DFT results

| formula | symmetry | method | result |
|---|---|---|---|
| SnCd2ZnO4 | Imma | MACE-MPA-0 (machine-learned potential) | cell volume 444.9 Å³; number of atoms in the cell 32 |
| F | Cmce | r²SCAN+D3(BJ) | conventional cell volume 111.0 Å³; number of atoms in the cell 8; volume per atom 13.88 Å³ |
| Ga6P3Sb2As | C2 | PET-OMAD-S (machine-learned potential) | conventional cell volume (24 atoms) 554.0 Å³; volume per atom 23.08 Å³ |
| Zn2SSe | P3m1 | OFR2 | volume of the unit cell 83.46 Å³; number of atoms in the cell 4 |
| SbNOF6 | P1 | r²SCAN+rVV10 | volume of the unit cell 118.0 Å³; number of formula units Z 1; volume per atom 13.11 Å³ |
| CoCrP2 | Pmc21 | PBEsol | volume of the unit cell 91.84 Å³; number of formula units Z 2 |
| Ni4Al | I4/m | EAM (force field) | unit-cell volume (Z = 2) 117.9 Å³; volume per atom 11.79 Å³ |
| InAl2 | P-3m1 | PET-OMAD-S (machine-learned potential) | cell volume V (6 atoms) 117.6 Å³; volume per atom 19.60 Å³ |
| CuSc2TaN4 | P-3m1 | r2SCAN | volume of the conventional unit cell 98.80 Å³; number of atoms in the cell 8 |
| In2Al3P5 | Imm2 | r2SCAN | volume of the conventional unit cell (20 atoms) 449.2 Å³; volume per atom 22.46 Å³ |
| HfTi3C4 | Cmmm | PBEsol | unit cell volume (16 atoms) 168.1 Å³ |
| AlB3 | R-3m | r2SCAN | cell volume V (hexagonal axes) 217.0 Å³; number of atoms in the cell 24 |